At the DFT (r2SCAN) level, Ga2CrTi8 [Immm, #71] shows a formation energy relative to the convex hull of 65 meV/atom, an atomization energy per atom of 4.43 eV atom⁻¹, a D(E_F) of 0.73 per eV per atom, a bare electronic specific heat coefficient γ of 18.9 mJ/(mol K²) and a density ρ of 5.29 g/cc.
At the r2SCAN+rVV10 level, Nb8PtS20 [C2/m, #12] shows a formation energy relative to the convex hull of 0.0 meV/atom, an atomization energy per atom of 5.30 eV atom⁻¹, a D(E_F) of 0.26 per eV per atom, a bare electronic specific heat coefficient γ of 17.4 mJ/(mol K²), a density ρ of 4.56 g/cc and an E_form (SOC) of -1.094 eV atom⁻¹.
At the DFT (r2SCAN) level, Cu9MgSb2 [R-3m, #166] shows a formation energy relative to the convex hull of 142 meV/atom, an atomization energy per atom of 3.43 eV atom⁻¹, a D(E_F) of 0.25 per eV per atom, a bare electronic specific heat coefficient γ of 7.1 mJ/(mol K²), a density ρ of 7.95 g/cc and an E_form (SOC) of 0.059 eV atom⁻¹.
At the r2SCAN+rVV10 level, Y2CoC [Immm] shows a formation energy relative to the convex hull of 48 meV/atom, an atomization energy per atom of 5.64 eV atom⁻¹, a D(E_F) of 0.58 per eV per atom, a bare electronic specific heat coefficient γ of 5.48 mJ/(mol K²) and a density ρ of 5.10 g/cc.
According to DFT (r2SCAN), Au4NiMg5 [P4/mmm, #123] has a formation energy relative to the convex hull of 35 meV/atom, an atomization energy per atom of 3.19 eV atom⁻¹, a D(E_F) of 0.30 per eV per atom, a bare electronic specific heat coefficient γ of 7.2 mJ/(mol K²), a density ρ of 9.60 g/cc and an E_form (SOC) of -0.503 eV atom⁻¹.
At the DFT (r2SCAN) level, In3Pd12Mn [P4/mmm, #123] shows a formation energy relative to the convex hull of 24 meV/atom, an atomization energy per atom of 4.17 eV atom⁻¹, a D(E_F) of 0.67 per eV per atom, a bare electronic specific heat coefficient γ of 25.3 mJ/(mol K²) and a density ρ of 11.09 g/cc.
At the r2SCAN+rVV10 level, Bi2Zr [Pnnm, #58] shows a formation energy relative to the convex hull of 0.0 meV/atom, an atomization energy per atom of 4.08 eV atom⁻¹, a D(E_F) of 0.21 per eV per atom, a bare electronic specific heat coefficient γ of 1.50 mJ/(mol K²), a density ρ of 10.5 g/cc and an E_form (SOC) of -0.360 eV atom⁻¹.
According to DFT (r2SCAN), Co12Ta2P7 [P-6, #174] has a formation energy relative to the convex hull of 0.0 meV/atom, an atomization energy per atom of 5.14 eV atom⁻¹, a D(E_F) of 0.33 per eV per atom, a bare electronic specific heat coefficient γ of 16.4 mJ/(mol K²), a density ρ of 9.13 g/cc and an E_form (SOC) of -0.555 eV atom⁻¹.
According to DFT (r2SCAN), Sn2Nb [Fddd, #70] has a formation energy relative to the convex hull of 0.0 meV/atom, an atomization energy per atom of 4.43 eV atom⁻¹, a D(E_F) of 0.54 per eV per atom, a bare electronic specific heat coefficient γ of 3.78 mJ/(mol K²), a density ρ of 8.12 g/cc and an E_form (SOC) of -0.113 eV atom⁻¹. In the lab, it shows a density of 8.08 g/cm³.
At the DFT (r2SCAN) level, InCu2Y [P63/mmc, #194] shows a formation energy relative to the convex hull of 40 meV/atom, an atomization energy per atom of 3.94 eV atom⁻¹, a D(E_F) of 0.58 per eV per atom, a bare electronic specific heat coefficient γ of 5.48 mJ/(mol K²) and a density ρ of 7.40 g/cc.
According to DFT (r2SCAN), PtNi2Ca [R-3m, #166] has a formation energy relative to the convex hull of 97 meV/atom, an atomization energy per atom of 4.67 eV atom⁻¹, a D(E_F) of 0.58 per eV per atom, a bare electronic specific heat coefficient γ of 5.44 mJ/(mol K²), a density ρ of 9.36 g/cc and an E_form (SOC) of -0.392 eV atom⁻¹.
According to DFT (r2SCAN), Zr2Pt2Ag [P4/mbm] has a formation energy relative to the convex hull of 93 meV/atom, an atomization energy per atom of 5.99 eV atom⁻¹, a D(E_F) of 0.70 per eV per atom, a bare electronic specific heat coefficient γ of 8.30 mJ/(mol K²), a density ρ of 11.87 g/cc and an E_form (SOC) of -0.863 eV atom⁻¹.